DFT results

Task: estimate the r²SCAN+rVV10 result for monoclinic C10H9ClN2O4 (#7).
Answer: C 2p PDOS per atom integrated over occupied states 2.8, centre of gravity of the occupied C 2p states with respect to the top of the valence band -4.85 eV, H 1s PDOS per atom integrated over occupied states 0.7, centre of gravity of the occupied H 1s states with respect to the top of the valence band -5.93 eV, O 2p PDOS per atom integrated over occupied states 4.7 and centre of gravity of the occupied O 2p states with respect to the top of the valence band -3.08 eV

Q: What does r2SCAN give for orthorhombic Ti3Nb (#38)?
A: The Ti 3d PDOS per atom integrated over occupied states is 2.9, the band center ε_3d − EF of occupied Ti states is -1.16 eV, the Nb 4d PDOS per atom integrated over occupied states is 4.4 and the band center ε_4d − EF of occupied Nb states is -1.68 eV.